DFT results

Compound & Space group & Case & Method & Valence band maximum below the vacuum level [eV] & experiment \\
\hline
Cd$_2$ZnTe$_3$ (11$\bar{2}$0) surface & P3m1 & d$_{slab}$ = 4.5 Å & HSE06 & 5.85 & - \\
chromium silicon telluride (CrSiTe$_3$) & - & substitutional Ag on the Cr site (Ag$_{Cr}$) in a sheet, sublattice concentration 1/6 & HSEsol & 5.33 & - \\
MgSiN2 & P3m1 & (11-20) surface, 9.3 Å film & LAK & 4.95 & - \\
wurtzite aluminum nitride (11$\bar{2}$0) surface & P6$_3$mc & d$_{slab}$ = 9.4 Å & PBE+D3 & 5.79 & AlN (P63mc): surface ionisation energy = 9.5 eV (air-exposed epitaxial film, unchanged after sputter and anneal, synchrotron ARUPS) \\
cubic PbTiO3 & Pm-3m & (100) surface & r2SCAN & 5.62 & PbTiO3 (P4mm): surface ionisation energy = 6.9 eV (valence band maximum relative to vacuum) \\
CdZn4Te5 & R3m & (11-20) surface, 8.7 Å film & LDA & 5.37 & - \\
YScN2 & P4/mmm & (110) surface, 7.0 Å film & PBE & 3.09 & - \\
zinc-blende cadmium sulfide (110) surface & F$\bar{4}$3m & d$_{slab}$ = 8.4 Å & HSE06@PBE & 6.68 & CdS (phase not stated): surface ionisation energy = 6.7 eV (single crystal, (110) face, 1x1 surface) \\
SrPb(OH)$_4$ (001) surface & P2 & - & r2SCAN+rVV10 & 4.05 & - \\
lead iodide (PbI$_2$) & - & two-dimensional crystal & LDA & 6.38 & - \\
wurtzite boron phosphide (10$\bar{1}$0) surface & - & d$_{slab}$ = 8.3 Å & HSEsol & 5.64 & - \\
R-niobium pentoxide (100) surface & - & d$_{slab}$ = 19.4 Å & revPBE & 5.52 & Nb2O5 (phase not stated): surface ionisation energy = 7.79 eV \\